{"formula": "film of orthorhombic PtSi(101) on InSe(0001) [P6_3/mmc]", "xc": "r2SCAN+rVV10", "shortest nearest-neighbour distance across the interface [Å]": 2.67, "interface dipole [eV]": 0.415}
{"formula": "film of hexagonal La(0001) on monoclinic HfO2(10-1)", "xc": "r2SCAN+rVV10", "shortest nearest-neighbour distance across the interface [Å]": 2.32, "interface dipole [eV]": 0.31}
{"formula": "film of SiO2(100) [P4_12_12] on rhombohedral KNdTe2(10-14)", "xc": "r2SCAN+rVV10", "shortest nearest-neighbour distance across the interface [Å]": 2.13}
{"formula": "film of hexagonal Ti(10-10) on cubic CdTe(110)", "xc": "r2SCAN+rVV10", "shortest nearest-neighbour distance across the interface [Å]": 2.75, "interface dipole [eV]": -0.266}
{"formula": "film of rhombohedral KLaTe2(01-12) on tetragonal Zr3GeO8(101)", "xc": "r2SCAN+rVV10", "shortest nearest-neighbour distance across the interface [Å]": 2.19}
{"formula": "Fd-3m Si(111) on Cm ScAl3N4(010) [wurtzite (11-20)]", "xc": "r2SCAN+rVV10", "shortest nearest-neighbour distance across the interface [Å]": 1.78, "interface dipole [eV]": 1.98}
{"formula": "film of trigonal SiO2(10-10) on orthorhombic MgSiN2(010)", "xc": "r2SCAN+rVV10", "shortest nearest-neighbour distance across the interface [Å]": 1.68}
{"formula": "film of 3C-Ag(111) on orthorhombic InSbS3(001)", "xc": "r2SCAN+rVV10", "shortest nearest-neighbour distance across the interface [Å]": 2.60, "interface dipole [eV]": -0.162}